Ag2HfTeO6 (space group R3); r2SCAN with spin–orbit coupling (remark: The undoped crystal's own electrons and holes change the coefficient by 10 μV/K or more up to 10¹⁹ per cm³ at 900 K, and the second set's often at heavier doping and lower temperature too. Those values, of which some even have their sign reversed, hang on the gap, and on giving electrons and holes the same relaxation time. r2SCAN usually makes a gap too narrow. HSE06 gives these bands a gap of 2.31 eV); intrinsic Seebeck coefficient along the a axis at 900 K: -592 μV/K; Seebeck coefficient along c at zero doping and T = 900 K: -460 μV/K
BaBiSe2F (space group P4/nmm); HSE06 with spin–orbit coupling; intrinsic Seebeck coefficient along the a axis at 300 K: -422 μV/K; intrinsic Seebeck coefficient along the a axis at 600 K: -274 μV/K; intrinsic Seebeck coefficient along the a axis at 900 K: -229 μV/K
orthorhombic Sb2S3; r2SCAN with spin–orbit coupling; undoped Seebeck coefficient at 900 K: -431 μV/K
La4Te3S4 (space group C2/m); r2SCAN with spin–orbit coupling; thermoelectric power of the undoped crystal along its lowest-resistivity direction at 900 K: -1016 μV/K
TlSe-type InGaTe2; HSE06 with spin–orbit coupling; intrinsic Seebeck coefficient along the a axis at 300 K: 91 μV/K; intrinsic Seebeck coefficient along the a axis at 600 K: 57 μV/K; intrinsic Seebeck coefficient along the a axis at 900 K: 34 μV/K; Seebeck coefficient along c at zero doping and T = 300 K: -112 μV/K; Seebeck coefficient along c at zero doping and T = 600 K: -170 μV/K; Seebeck coefficient along c at zero doping and T = 900 K: -193 μV/K
SrYCuTe2Se (space group Cmcm); HSE06 with spin–orbit coupling; intrinsic Seebeck coefficient along the a axis at 600 K: -159 μV/K; intrinsic Seebeck coefficient along the a axis at 900 K: -141 μV/K; intrinsic b-axis thermopower at 900 K: 24 μV/K; Seebeck coefficient along c at zero doping and T = 900 K: -91 μV/K
In4SeS5 (space group Pmmn); r2SCAN with spin–orbit coupling (remark: The undoped crystal's own electrons and holes change the coefficient by 10 μV/K or more up to 10¹⁹ per cm³ at 900 K, and the second set's often at heavier doping and lower temperature too. Those values hang on the gap, and on giving electrons and holes the same relaxation time. r2SCAN usually makes a gap too narrow. HSE06 gives these bands a gap of 1.27 eV); intrinsic Seebeck coefficient along the a axis at 600 K: -679 μV/K; intrinsic Seebeck coefficient along the a axis at 900 K: -466 μV/K; intrinsic b-axis thermopower at 600 K: -392 μV/K; intrinsic b-axis thermopower at 900 K: -298 μV/K; Seebeck coefficient along c at zero doping and T = 600 K: -587 μV/K; Seebeck coefficient along c at zero doping and T = 900 K: -377 μV/K
CaZnAs (space group C2/m); r2SCAN with spin–orbit coupling (remark: The undoped crystal's own electrons and holes change the coefficient by 10 μV/K or more up to 10¹⁸ per cm³ at 600 K and up to 10¹⁹ at 900 K, and the second set's often at heavier doping and lower temperature too. Those values hang on the gap, and on giving electrons and holes the same relaxation time. r2SCAN usually makes a gap too narrow. HSE06 gives these bands a gap of 0.77 eV); thermoelectric power of the undoped crystal along its lowest-resistivity direction at 300 K: 45 μV/K; thermoelectric power of the undoped crystal along its lowest-resistivity direction at 600 K: 65 μV/K; thermoelectric power of the undoped crystal along its lowest-resistivity direction at 900 K: 85 μV/K; undoped Seebeck coefficient along the second-best conducting direction at 300 K: -572 μV/K; undoped Seebeck coefficient along the second-best conducting direction at 600 K: -204 μV/K; undoped Seebeck coefficient along the second-best conducting direction at 900 K: -71 μV/K
chalcopyrite ZnGeSb2; HSE06 with spin–orbit coupling; intrinsic Seebeck coefficient along the a axis at 300 K: -268 μV/K; intrinsic Seebeck coefficient along the a axis at 600 K: -170 μV/K; intrinsic Seebeck coefficient along the a axis at 900 K: -135 μV/K; Seebeck coefficient along c at zero doping and T = 300 K: -172 μV/K; Seebeck coefficient along c at zero doping and T = 600 K: -141 μV/K; Seebeck coefficient along c at zero doping and T = 900 K: -119 μV/K
RhSbP (space group P21/c); r2SCAN with spin–orbit coupling (remark: The undoped crystal's own electrons and holes change the coefficient by 10 μV/K or more up to 10¹⁸ per cm³ at 600 K and up to 10¹⁹ at 900 K, and the second set's often at heavier doping and lower temperature too. Those values hang on the gap, and on giving electrons and holes the same relaxation time. r2SCAN usually makes a gap too narrow. HSE06 gives these bands a gap of 0.71 eV); undoped Seebeck coefficient at 300 K: 286 μV/K; undoped Seebeck coefficient at 600 K: 170 μV/K; undoped Seebeck coefficient at 900 K: 121 μV/K
Ag2SnSeS2 (space group Cmc21); r2SCAN with spin–orbit coupling (remark: The undoped crystal's own electrons and holes change the coefficient by 10 μV/K or more up to 10¹⁹ per cm³ at 600 K and up to 10²⁰ at 900 K, and the second set's often at heavier doping and lower temperature too. Those values, of which some even have their sign reversed, hang on the gap, and on giving electrons and holes the same relaxation time. r2SCAN usually makes a gap too narrow. HSE06 gives these bands a gap of 1.04 eV); undoped Seebeck coefficient at 300 K: -602 μV/K; undoped Seebeck coefficient at 600 K: -284 μV/K; undoped Seebeck coefficient at 900 K: -186 μV/K
Ag6SbAsS6 (space group R3); r2SCAN with spin–orbit coupling; undoped Seebeck coefficient at 600 K: -101 μV/K; undoped Seebeck coefficient at 900 K: -28 μV/K
Ag3Rh(PO4)2 (space group C2/m); r2SCAN with spin–orbit coupling; undoped Seebeck coefficient at 900 K: -485 μV/K
Sr2AgBi (space group Fm-3m); r2SCAN with spin–orbit coupling (remark: The undoped crystal's own electrons and holes change the coefficient by 10 μV/K or more up to 10¹⁹ per cm³ at 300 K, up to 10²⁰ at 600 K and up to 10²⁰ at 900 K, and the second set's often at heavier doping and lower temperature too. Those values, of which some even have their sign reversed, hang on the gap, and on giving electrons and holes the same relaxation time. r2SCAN usually makes a gap too narrow. HSE06 gives these bands a gap of 0.04 eV); undoped Seebeck coefficient at 300 K: -12 μV/K; undoped Seebeck coefficient at 600 K: -32 μV/K; undoped Seebeck coefficient at 900 K: -28 μV/K
AgPtF5 (space group C2/c); HSE06 with spin–orbit coupling; undoped Seebeck coefficient at 900 K: -951 μV/K
epsilon-TaN (space group P-62m); HSE06 with spin–orbit coupling; undoped Seebeck coefficient at 300 K: -1 μV/K; undoped Seebeck coefficient at 600 K: -1 μV/K; undoped Seebeck coefficient at 900 K: -2 μV/K
Ta2PdSe2S4 (space group C2/m); r2SCAN with spin–orbit coupling (remark: The undoped crystal's own electrons and holes change the coefficient by 10 μV/K or more up to 10²⁰ per cm³ at 300 K, up to 10²⁰ at 600 K and up to 10²¹ at 900 K, and the second set's often at heavier doping and lower temperature too. Those values, of which some even have their sign reversed, hang on the overlap, and on giving electrons and holes the same relaxation time. r2SCAN can close a real gap. HSE06 gives these bands no gap); undoped Seebeck coefficient at 300 K: -20 μV/K; undoped Seebeck coefficient at 600 K: -21 μV/K; undoped Seebeck coefficient at 900 K: -21 μV/K
NbBr4 (space group C2/m); r2SCAN with spin–orbit coupling (remark: The undoped crystal's own electrons and holes change the coefficient by 10 μV/K or more up to 10¹⁸ per cm³ at 600 K and up to 10¹⁹ at 900 K, and the second set's often at heavier doping and lower temperature too. Those values, of which some even have their sign reversed, hang on the gap, and on giving electrons and holes the same relaxation time. r2SCAN usually makes a gap too narrow. HSE06 gives these bands a gap of 1.75 eV; The holes are so heavy that they may hop rather than move in bands, which the calculation assumes); undoped Seebeck coefficient at 600 K: -767 μV/K; undoped Seebeck coefficient at 900 K: -531 μV/K
Zr2TiSe6 (space group C2/m); HSE06 with spin–orbit coupling; undoped Seebeck coefficient at 300 K: 260 μV/K; undoped Seebeck coefficient at 600 K: 122 μV/K; undoped Seebeck coefficient at 900 K: 86 μV/K
YCuS2 (space group P212121); r2SCAN with spin–orbit coupling (remark: The undoped crystal's own electrons and holes change the coefficient by 10 μV/K or more up to 10¹⁸ per cm³ at 900 K, and the second set's often at heavier doping and lower temperature too. Those values hang on the gap, and on giving electrons and holes the same relaxation time. r2SCAN usually makes a gap too narrow. HSE06 gives these bands a gap of 2.10 eV); undoped Seebeck coefficient at 900 K: -463 μV/K
Rb2U2O7 (space group P21/c); r2SCAN with spin–orbit coupling; undoped Seebeck coefficient at 900 K: -98 μV/K
CaAg2S2 (space group P-3m1); r2SCAN with spin–orbit coupling; undoped Seebeck coefficient at 900 K: -444 μV/K
Sr2SnTe3 (space group Immm); r2SCAN with spin–orbit coupling (remark: The undoped crystal's own electrons and holes change the coefficient by 10 μV/K or more up to 10¹⁸ per cm³ at 900 K, and the second set's often at heavier doping and lower temperature too. Those values hang on the gap, and on giving electrons and holes the same relaxation time. r2SCAN usually makes a gap too narrow. HSE06 gives these bands a gap of 1.56 eV); undoped Seebeck coefficient at 900 K: -358 μV/K
orthorhombic MoGe2; r2SCAN with spin–orbit coupling (remark: The undoped crystal's own electrons and holes change the coefficient by 10 μV/K or more up to 10²¹ per cm³ at 300 K, up to 10²¹ at 600 K and up to 10²¹ at 900 K, and the second set's often at heavier doping and lower temperature too. Those values, of which some even have their sign reversed, hang on the overlap, and on giving electrons and holes the same relaxation time); Seebeck coefficient along c at zero doping and T = 300 K: -6 μV/K; Seebeck coefficient along c at zero doping and T = 600 K: -25 μV/K; Seebeck coefficient along c at zero doping and T = 900 K: -50 μV/K
Cd4SeS3 (space group Pmn21); r2SCAN with spin–orbit coupling; undoped Seebeck coefficient at 900 K: -642 μV/K
Ga4GeSb2Te (space group I-42m); HSE06 with spin–orbit coupling; undoped Seebeck coefficient at 600 K: -287 μV/K; undoped Seebeck coefficient at 900 K: -210 μV/K
Pb3SnTe4 (space group P4/mmm); r2SCAN with spin–orbit coupling (remark: The undoped crystal's own electrons and holes change the coefficient by 10 μV/K or more up to 10¹⁹ per cm³ at 300 K, up to 10¹⁹ at 600 K and up to 10²⁰ at 900 K, and the second set's often at heavier doping and lower temperature too. Those values, of which some even have their sign reversed, hang on the gap, and on giving electrons and holes the same relaxation time. r2SCAN usually makes a gap too narrow. HSE06 gives these bands a gap of 0.06 eV); intrinsic Seebeck coefficient along the a axis at 300 K: -27 μV/K; intrinsic Seebeck coefficient along the a axis at 600 K: -18 μV/K; intrinsic Seebeck coefficient along the a axis at 900 K: -13 μV/K; Seebeck coefficient along c at zero doping and T = 300 K: 1 μV/K; Seebeck coefficient along c at zero doping and T = 600 K: -2 μV/K; Seebeck coefficient along c at zero doping and T = 900 K: -7 μV/K
CuIn3Sb2Te2 (space group P-4m2); r2SCAN with spin–orbit coupling (remark: The undoped crystal's own electrons and holes change the coefficient by 10 μV/K or more up to 10¹⁹ per cm³ at 300 K, up to 10¹⁹ at 600 K and up to 10²⁰ at 900 K, and the second set's often at heavier doping and lower temperature too. Those values, of which some even have their sign reversed, hang on the gap, and on giving electrons and holes the same relaxation time. r2SCAN usually makes a gap too narrow); undoped Seebeck coefficient at 300 K: -66 μV/K; undoped Seebeck coefficient at 600 K: -81 μV/K; undoped Seebeck coefficient at 900 K: -109 μV/K
Ag2Sc2TiS6 (space group P-31m); r2SCAN with spin–orbit coupling (remark: The undoped crystal's own electrons and holes change the coefficient by 10 μV/K or more up to 10¹⁸ per cm³ at 600 K and up to 10¹⁹ at 900 K, and the second set's often at heavier doping and lower temperature too. Those values hang on the gap, and on giving electrons and holes the same relaxation time. r2SCAN usually makes a gap too narrow. HSE06 gives these bands a gap of 1.23 eV); intrinsic Seebeck coefficient along the a axis at 600 K: 158 μV/K; intrinsic Seebeck coefficient along the a axis at 900 K: 141 μV/K; Seebeck coefficient along c at zero doping and T = 600 K: 462 μV/K; Seebeck coefficient along c at zero doping and T = 900 K: 415 μV/K
Bi4Te5Se (space group C2/m); r2SCAN with spin–orbit coupling (remark: The undoped crystal's own electrons and holes change the coefficient by 10 μV/K or more up to 10²¹ per cm³ at 300 K, up to 10²¹ at 600 K and up to 10²¹ at 900 K, and the second set's often at heavier doping and lower temperature too. Those values, of which some even have their sign reversed, hang on the overlap, and on giving electrons and holes the same relaxation time. r2SCAN can close a real gap. HSE06 gives these bands no gap); undoped Seebeck coefficient at 300 K: -15 μV/K; undoped Seebeck coefficient at 600 K: -29 μV/K; undoped Seebeck coefficient at 900 K: -48 μV/K
BaP8 (space group P-1); HSE06 with spin–orbit coupling; undoped Seebeck coefficient at 900 K: -81 μV/K
SrZn2N2 (space group P-3m1); r2SCAN with spin–orbit coupling (remark: The undoped crystal's own electrons and holes change the coefficient by 10 μV/K or more up to 10¹⁸ per cm³ at 900 K, and the second set's often at heavier doping and lower temperature too. Those values hang on the gap, and on giving electrons and holes the same relaxation time. r2SCAN usually makes a gap too narrow. HSE06 gives these bands a gap of 1.65 eV); undoped Seebeck coefficient at 600 K: -545 μV/K; undoped Seebeck coefficient at 900 K: -353 μV/K